{"formula": "hafnium titanium zirconium oxide (HfTiZr2O8)", "sg": "P-42m, #111", "xc": "GGA-PBEsol", "unit cell volume [Å³]": 128.5, "number of formula units Z": 1}
{"formula": "niobium tungsten ruthenium carbide (Nb2WRuC4)", "sg": "P3m1, #156", "xc": "r²SCAN", "unit-cell volume (8 atoms) [Å³]": 86.50}
{"formula": "Li2GeSTe2", "sg": "P3m1, #156", "xc": "GGA-PBEsol", "volume of the unit cell (6 atoms) [Å³]": 126.1}
{"formula": "yttrium titanium germanide (YTiGe)", "sg": "P4/nmm, #129", "xc": "HISS", "unit cell volume [Å³]": 124.6, "number of atoms in the cell": 6}
{"formula": "intermetallic Cr2Mn3Ga", "sg": "P-3m1, #164", "xc": "r²SCAN", "unit cell volume (Z = 1) [Å³]": 86.10}
{"formula": "intermetallic Y2Cu3GaAl4", "sg": "P-4m2, #115", "xc": "r²SCAN", "conventional cell volume [Å³]": 174.4, "number of formula units Z": 1}
{"formula": "lanthanum gallium germanide (La3Ga4Ge4)", "sg": "P2/m, #10", "xc": "r2SCAN+rVV10", "conventional cell volume [Å³]": 254.9, "number of formula units Z": 1}
{"formula": "intermetallic KAg", "sg": "P4/mmm, #123", "xc": "PET-OMat-S (machine-learned potential)", "unit cell volume [Å³]": 70.91, "number of formula units Z": 1}
{"formula": "Ti3HfCN3", "sg": "Amm2", "xc": "vdW-DF-C09", "volume of the conventional unit cell [Å³]": 162.6, "number of atoms in the cell": 16}
{"formula": "silver palladium germanide (Ag4Pd4Ge)", "sg": "I4/mmm, #139", "xc": "r²SCAN", "cell volume V (Z = 2) [Å³]": 286.9}
{"formula": "barium magnesium oxide (BaMg4O5)", "sg": "C2/m, #12", "xc": "rigid-ion Morse (force field)", "conventional cell volume [Å³]": 241.2, "number of atoms in the cell": 20}
{"formula": "Mg3In2AlP3Se2S", "sg": "Pmn21", "xc": "r2SCAN+rVV10", "unit cell volume [Å³]": 582.5, "number of formula units Z": 2, "volume per atom [Å³]": 24.27}
{"formula": "Ni2AlO2(BO3)", "sg": "Pbam", "xc": "r2SCAN+U", "volume of the conventional unit cell (Z = 4) [Å³]": 320.8}
{"formula": "Co6TiSiGe5", "sg": "P6mm, #183", "xc": "GGA-PBEsol", "unit-cell volume [Å³]": 159.9, "number of atoms in the cell": 13}
{"formula": "C4H10F4GeS2", "sg": "P2_1/c, #14", "xc": "r2SCAN+D3(BJ)", "unit cell volume [Å³]": 831.6, "number of formula units Z": 4, "volume per atom [Å³]": 9.900}
{"formula": "ScVN2", "sg": "R-3m", "xc": "PET-MAD-S 1.6 (machine-learned potential)", "unit cell volume (hexagonal axes) [Å³]": 116.8, "number of formula units Z": 3}
{"formula": "Y2UPuO8", "sg": "Pmmm", "xc": "r2SCAN+U", "volume of the conventional unit cell (Z = 1) [Å³]": 151.9, "volume per atom [Å³]": 12.66}
{"formula": "strontium tin sulfide (Sr5SnS6)", "sg": "C2/m, #12", "xc": "PET-MAD-S 1.6 (machine-learned potential)", "unit-cell volume (24 atoms) [Å³]": 651.9}
{"formula": "Hg6GeSe", "sg": "P3m1, #156", "xc": "r2SCAN+rVV10", "conventional cell volume [Å³]": 211.8, "number of atoms in the cell": 8}
{"formula": "yttrium rhodium hydride (YRhH6)", "sg": "R-3m, #166", "xc": "GGA-PBEsol", "unit-cell volume (hexagonal axes, 24 atoms) [Å³]": 189.3}
{"formula": "tantalum niobium nitride (Ta3Nb4N7)", "sg": "C2/m, #12", "xc": "MACE-MPA-0 (machine-learned potential)", "unit-cell volume [Å³]": 312.0, "number of formula units Z": 2}
{"formula": "Na3LiCl3Br", "sg": "P4/mmm, #123", "xc": "MACE-MPA-0+D3(BJ) (machine-learned potential)", "unit cell volume [Å³]": 171.6, "number of formula units Z": 1, "volume per atom [Å³]": 21.46}
{"formula": "Pt2GeSi", "sg": "Pmc2_1, #26", "xc": "GGA-PBEsol", "unit cell volume [Å³]": 124.0, "number of formula units Z": 2, "volume per atom [Å³]": 15.51}
{"formula": "MgHg2S2Se", "sg": "P3m1", "xc": "PET-OMAD-S (machine-learned potential)", "cell volume V [Å³]": 153.1, "number of atoms in the cell": 6}